[r2SCAN] LaPd3Ge in Cmcm: ε1 at 633 nm = -1.6, imaginary permittivity ε″ at 633 nm = 16
[r²SCAN+rVV10] Mg2TeSe in Cm: formation energy from the elements = -1.23 eV atom⁻¹
[r²SCAN+rVV10] C6H4N2S2 in P21/c: Pugh's ductility index (B/G) = 2.19, speed of longitudinal sound waves = 3.74 km/s, vt = 1.99 km/s, average speed of sound = 2.22 km/s, Debye temperature θD = 290 K, minimum lattice contribution to the thermal conductivity = 0.83 W/mK
[r²SCAN+rVV10] Sb2Te3(0001) deposited on MgAl2Se4(0001): work of interfacial separation = 0.20 J m⁻², shortest film–substrate distance = 3.71 Å, interface dipole Δ = 0.09 eV
[HSE06] Cu2HgGeS2Se2 in Fmm2: theoretical direct gap Eg,dir = 0.890 eV, harmonic mean of the directional hole effective masses = 1.208 mₑ
[r²SCAN+rVV10] C13H12FNO4 in P-1: average atomic basin volume of carbon from Bader analysis = 8.8 Å³, average atomic basin volume of hydrogen from Bader analysis = 6.0 Å³, average atomic basin volume of oxygen from Bader analysis = 15.4 Å³, average atomic basin volume of nitrogen from Bader analysis = 13.4 Å³, average atomic basin volume of fluorine from Bader analysis = 15.7 Å³
[r2SCAN] NaBC in P63/mmc: average volume per atom = 9.5 Å³ per atom
[r²SCAN+rVV10 with HSE06 band edges] Cd3BeTe4 in I-42m, Li on Cd's site, site 2a at 0 0 0, in the growth that favours it most: E_f(q = 0, EF = E_VBM) = 0.86 eV, E_f(q = -1, EF = E_VBM) = 0.92 eV
[r²SCAN+rVV10] PtSiSb2 in C2/c: calculated density = 8.81 g/cc, energy relative to competing phases = 24 meV atom⁻¹, cohesive energy (E_coh) = 4.51 eV atom⁻¹, DOS at EF = 0.04 per eV per atom
[r²SCAN+rVV10] niobium triselenide (NbSe3) in P21/m: layer exfoliation energy = 26.93 meV Å⁻², exfoliation energy per unit area without the van der Waals term = 7.4 meV Å⁻²
[r²SCAN+rVV10] SrY6Te8 in Fm-3m: ε1 at 633 nm = 3.3, imaginary permittivity ε″ at 633 nm = 1.5
[r2SCAN] Nb4GaC3 (0001) in P63/mmc, Nb-terminated, with C beneath: vacuum work function = 4.49 eV
[r2SCAN] BaLaMg10 in Pmmm: orbital-resolved DOS at EF for Ba 5d (eV⁻¹ per Ba atom) = 1.11, orbital-resolved DOS at EF for La 5d (eV⁻¹ per La atom) = 1.44, orbital-resolved DOS at EF for La 4f (eV⁻¹ per La atom) = 0.11
[r2SCAN] V2Mn4Al3 (02-23) in P-3m1: vacuum work function = 3.82 eV
[r2SCAN] SrCa4Ga2 in P21/m: formation energy from the elements = -0.29 eV atom⁻¹
[r2SCAN] TiNiSi-type TbPdAl: average Tb Bader charge = 1.49 e, average Pd Bader charge = -2.41 e, average Al Bader charge = 0.92 e
[r2SCAN] Zn7CoSe8 in F-43m: formation energy from the elements = -0.78 eV atom⁻¹
[r2SCAN] LiEu2RhN2 in Pmmm: theoretical E_gap = 0.00 eV
[r2SCAN] Li5CmO5 in C2/m: ΔEf with SOC = -2.208 eV atom⁻¹, DOS at EF with SOC = 0.28 per eV per atom
[r2SCAN] Sc4Cu3Ga in R-3m: elastic modulus c11 = 160 GPa, elastic modulus c12 = 68.6 GPa, elastic modulus c13 = 53.1 GPa, elastic modulus c33 = 172 GPa, elastic modulus c44 = 41.5 GPa, elastic modulus c14 = -16.8 GPa
[HSE06] CrPaTaO6 in C2/c: size of the largest magnetic moment inside any chromium atomic sphere = 3.17 μB
[r2SCAN] La2ScAg3Sn4 in P-4m2: average interband ε₂ between 800 and 2500 nm = 25
[HSE06] AgMn3(BO3)4 in R32: size of the largest magnetic moment inside any manganese atomic sphere = 2.96 μB
[r2SCAN] ReN2 in P4/mbm: magnetization M = 0.00 μB/atom
[r2SCAN] La2MgPd2 in P4/mbm: average La Bader charge = 1.33 e, average Mg Bader charge = 0.75 e, average Pd Bader charge = -1.71 e
[r2SCAN] Y3Mg2Ir2PdZn (001) in Amm2, terminated by a half-occupied layer of Zn, with 2 Mg beneath: vacuum work function = 3.66 eV
[r2SCAN] Mg6ZnGa2 in C2/m: width of the energy range where the principal components of Re ε differ in sign = 0.00 eV, average interband ε₂ between 800 and 2500 nm = 67
[HSE06] SrIn2UCl8 in Pmmm: theoretical minimum direct energy gap = 1.52 eV
[r2SCAN] Sr2GeSi2 in C2/m: ε1 at 633 nm = 5.4, imaginary permittivity ε″ at 633 nm = 10
[r2SCAN] BaCaAs2O7 in P-1: wavenumber of the highest-lying longitudinal polar phonon = 941 1/cm
[LC-ωPBE] Ca2Ge in Fm-3m: theoretical E_gap = 4.85 eV
[HSEsol] thorium sesquisulfide (Th2S3) in Pnma: magnetization M = 0.00 μB/atom